Computed values

Within r2SCAN, monoclinic La4Pd2Cu5 (P2/m, No. 10) is found to have a formation energy relative to the convex hull of 111 meV/atom, an E_coh of 4.25 eV atom⁻¹, an electronic density of states at the Fermi level N(EF) of 0.63 per eV per atom, a band-structure Sommerfeld coefficient γ_band of 16.4 mJ/(mol K²) and a crystallographic density Dx of 7.36 g cm⁻³.
monoclinic Pb3(PO4)2 was studied in r2SCAN+rVV10, where its isochoric molar heat capacity at 50 K equals 79 J/(mol K), its isochoric molar heat capacity at 100 K equals 136 J/(mol K), its isochoric molar heat capacity at 200 K equals 198 J/(mol K), its isochoric molar heat capacity at 298 K equals 235 J/(mol K), its isochoric molar heat capacity at 600 K equals 290 J/(mol K) and its isochoric molar heat capacity at 1000 K equals 311 J/(mol K). Experimentally, Pb3(PO4)2 (C2/c) has a heat capacity of 256 J/(mol K) (298.15 K).
Within PBEsol+DMFT, Mo2AlN (P-6m2) is found to have a Sommerfeld coefficient of 6.468 mJ/(mol K²).
tetragonal TaO(PO4) (P4/n, No. 85) was studied in r2SCAN, where its S_vib at 50 K equals 6.3 J/(mol K), its S_vib at 100 K equals 26.6 J/(mol K), its S_vib at 200 K equals 72.1 J/(mol K), its S_vib at 298 K equals 112.7 J/(mol K), its S_vib at 600 K equals 206.5 J/(mol K) and its S_vib at 1000 K equals 287.0 J/(mol K).